Compound, Symmetry, Functional, Result
CsCuCl2, R-3m, r²SCAN+rVV10, mean Bader basin volume (Cs) 39.0 Å³; mean Bader basin volume (Cu) 24.5 Å³; mean Bader basin volume (Cl) 36.1 Å³
cubic CsBr(110)/trigonal HfS2(0001) interface, -, r²SCAN+rVV10, work of separation 0.230 J/m²; shortest distance across 3.40 Å; interface dipole -0.275 eV
"film of CsCl-type TlCl(110) on X1-La2SiO5(010), coincidence cell 2", -, r²SCAN+rVV10 with HSE06 band edges, valence offset (film less substrate) 1.19 eV; conduction offset (film less substrate) -2.79 eV
BaAg3Sn, Imma, r2SCAN, width of hyperbolic range 0.00 eV; mean interband ε2 from 800 to 2500 nm 30